La2CoZn16 intermetallic (space group #160); r2SCAN meta-GGA; volume of the unit cell (hexagonal axes) 920.5 Å³; number of formula units Z 3
PdZn7 intermetallic (space group #225); HSE06 hybrid DFT; volume of the unit cell (Z = 4) 463.2 Å³; volume per atom 14.47 Å³
Y6Pt7Cu intermetallic (space group #148); r2SCAN meta-GGA; volume of the unit cell (hexagonal axes, Z = 3) 857.2 Å³
PtCoAl intermetallic (space group #189); r2SCAN meta-GGA; volume of the unit cell (Z = 3) 121.1 Å³; volume per atom 13.46 Å³
hafnium oxide (HfO2) (space group #61); r2SCAN meta-GGA; volume of the unit cell (24 atoms) 277.1 Å³
NbNi4 (space group I4/m); SevenNet-0 (machine-learned potential); volume of the unit cell 120.2 Å³; number of formula units Z 2
ZrSc2Ir6Co3 intermetallic (space group #12); r2SCAN+rVV10; volume of the unit cell 351.2 Å³; number of formula units Z 2
Lu2Si3O9 (space group #193); DFT-LDA; volume of the unit cell (Z = 2) 351.7 Å³
Ca3YLu2Co6 (space group Cmmm); HSE12; volume of the unit cell (24 atoms) 435.4 Å³
NbPtGa intermetallic (space group #189); r2SCAN meta-GGA; volume of the unit cell (9 atoms) 144.4 Å³; volume per atom 16.04 Å³
InGaSSe2 (space group Cc); SevenNet-l3i5 (machine-learned potential); volume of the unit cell (Z = 4) 638.2 Å³
BeAu (space group Pm-3m); MS2; volume of the unit cell (2 atoms) 24.97 Å³
Ba4Pd4Te3Se (space group #44); r2SCAN meta-GGA; volume of the unit cell 683.9 Å³; number of formula units Z 2
W3MoO12 (space group Cmmm); PET-OMat-S (machine-learned potential); volume of the unit cell 455.7 Å³; number of formula units Z 2
MgScPt intermetallic (space group #63); r2SCAN meta-GGA; volume of the unit cell (Z = 4) 223.6 Å³
barium vanadium carbide (BaV4C4) (space group #111); r2SCAN meta-GGA; volume of the unit cell 128.6 Å³; number of formula units Z 1
YPb2 intermetallic (space group #141); r2SCAN meta-GGA; volume of the unit cell (Z = 4) 374.5 Å³
SnGeTe4 (space group I-4); DFT (PBEsol); volume of the unit cell 403.0 Å³; number of formula units Z 2
lanthanum palladium arsenide (LaPdAs) (space group #194); r2SCAN meta-GGA; volume of the unit cell 134.6 Å³; number of atoms in the cell 6
Tl2InSbCl6 (space group #146); r2SCAN+rVV10; volume of the unit cell (hexagonal axes, 30 atoms) 896.1 Å³
KCaBi intermetallic (space group #129); WC; volume of the unit cell 239.6 Å³; number of atoms in the cell 6
Zr2SiAs3 (space group P-4m2); r2SCAN meta-GGA; volume of the unit cell (Z = 1) 111.3 Å³
Na2InAlCl6 (space group P4/mmm); DFT (PBEsol); volume of the unit cell (10 atoms) 276.7 Å³; volume per atom 27.67 Å³
ordered Mg0.5Zn0.5O (space group #166); DFT (PBE); volume of the unit cell (hexagonal axes) 120.7 Å³; number of atoms in the cell 12; volume per atom 10.06 Å³
In2SbBi (space group #99); DFT-LDA; volume of the unit cell (4 atoms) 112.4 Å³; volume per atom 28.11 Å³
potassium aluminum antimonide (K4Al14Sb9) (space group #146); r2SCAN meta-GGA; volume of the unit cell (hexagonal axes) 4693 Å³; number of atoms in the cell 162
Pd4Cu (space group Fmmm); MACE-MPA-0 (machine-learned potential); volume of the unit cell 297.2 Å³; number of formula units Z 4
Cs2CaMgBi2 (space group P-4m2); r2SCAN meta-GGA; volume of the unit cell (6 atoms) 252.2 Å³; volume per atom 42.03 Å³
BaMnFeP2O8 (space group #146); DFT (PBEsol) (remark: not the ground state); volume of the unit cell (hexagonal axes) 479.0 Å³; number of formula units Z 3; volume per atom 12.28 Å³
CuAl intermetallic (space group #187); r2SCAN meta-GGA; volume of the unit cell (Z = 1) 26.47 Å³; volume per atom 13.23 Å³
potassium lithium antimonide (KLi2Sb) (space group #225); r2SCAN meta-GGA; volume of the unit cell (16 atoms) 372.7 Å³; volume per atom 23.29 Å³
PbReS2Se2 (space group #156); rev-vdW-DF2; volume of the unit cell 135.9 Å³; number of atoms in the cell 6; volume per atom 22.64 Å³